First-principles data

DFT (PBE) run on cubic SrPt3O4 (#223) finished: unit-cell volume = 207.9 Å³, number of atoms in the cell = 16